OsCuKCl6 (C2, monoclinic) / r²SCAN+rVV10 shifted to the HSE06 gap / refractive index for 589 nm light polarised parallel to the a-axis 0.23 / refractive index n_b at 589 nm 1.30 / refractive index along c* at a wavelength of 589 nm 1.91
C14H12BrNO4 (C2) / r²SCAN+rVV10 shifted to the HSE06 gap / real part of the refractive index at 589 nm with the electric field 14° off the a axis 1.58 / refractive index n_b at 589 nm 1.87 / RI at 589 nm (29° from the c axis) 1.92
AgBa2SbO6 (I4/m, tetragonal) / r²SCAN shifted to the HSE06 gap / refractive index perpendicular to the c axis at 589 nm 3.80 / refractive index n in the crystallographic c direction at λ = 589 nm 3.25
SnAg2TeS2 (Imm2, orthorhombic) / r²SCAN+rVV10 shifted to the HSE06 gap / refractive index for 589 nm light polarised parallel to the a-axis 3.04 / refractive index n_b at 589 nm 3.18 / refractive index n in the crystallographic c direction at λ = 589 nm 3.18